Computed values

PBEsol predicts that the Co-Pt-Ni compound Co2Pt2Ni7 (space group C2/m, no. 12) has a net magnetization of 0.77 μB per atom.
r²SCAN gives the (110) surface of Pd5S2 (space group C2/c) (ending in S over Pd) a work function Φ of 5.08 eV.
r2SCAN with HSE06 band edges predicts that O vacancy in CsBa2Ta3O10 (space group P4/mmm) (site 2h at 0.5 0.5 0.1, in the growth that favours it most) (remark: further charges may be stable) has a defect formation energy ΔH_D,q (q = +2, E_F = E_V) of -6.36 eV, a defect formation energy ΔH_D,q (q = +1, E_F = E_V) of -3.01 eV and a defect formation energy ΔH_D,q (q = 0, E_F = E_V) of 0.36 eV.
r²SCAN predicts that GeO6Ti2 (space group Pbcn, no. 60) has an electronic dielectric permittivity ε_el (r2SCAN meta-GGA) of 5.91.
r2SCAN with spin–orbit coupling gives the Ti-Co-Ni compound Ti3Co2Ni (space group P-3m1, no. 164) a Ni orbital moment for magnetization along the c axis of 0.030 μB and a Ni orbital magnetic moment (spin quantization axis along a) of 0.029 μB.
r²SCAN predicts that Li8Bi2Te (lithium bismuth telluride) (space group Immm, no. 71) has a formation enthalpy of -0.76 eV per atom.
r2SCAN+rVV10 gives Sr3InO (strontium indium oxide) (space group C2/c, no. 15) a shortest Sr–O bond length of 2.38 Å and a shortest Sr–In bond length of 3.43 Å.
r2SCAN+rVV10 gives hexagonal LiPd(10-11) grown on triclinic In4Sn3O12(001) a shortest film–substrate distance of 1.82 Å and an interfacial dipole of -1.59 eV.